According to DFT-r2SCAN, tetragonal Li7VN4 (space group P42/nmc, no. 137) has an elastic stiffness constant C11 of 173 GPa, an elastic stiffness constant C12 of 77.7 GPa, an elastic stiffness constant C13 of 4.5 GPa, an elastic stiffness constant C33 of 230 GPa, an elastic stiffness constant C44 of 48.0 GPa and an elastic stiffness constant C66 of 115 GPa.

According to r2SCAN with spin–orbit coupling, free carriers (electrons) in tetragonal Pb2ZrTiO6 (space group I4mm, no. 107) has a S (300 K, doping 1e+18 cm⁻³) of -560 uV/K, a S (300 K, doping 1e+19 cm⁻³) of -368 uV/K, a S (300 K, doping 1e+20 cm⁻³) of -198 uV/K and a S (300 K, doping 1e+21 cm⁻³) of -58 uV/K.

According to r2SCAN+rVV10, triclinic C14H18O3 (space group P1, no. 1) has a linear pressure coefficient of Eg of -95.3 meV/GPa, a calculated band-gap deformation potential dE_g/d ln V of 0.98 eV, a calculated volume deformation potential of the minimum direct band gap of 1.05 eV and a bulk modulus (K) of 10.3 GPa.

At the DFT-r2SCAN level, CaY2F8 (space group Fmm2) shows a frequency of the strongest IR mode of 378 cm^-1, an intensity of the strongest IR band of 708 km/mol, a sum of infrared (IR) band intensities of 3357 km/mol and a highest polar LO phonon frequency of 540 cm^-1.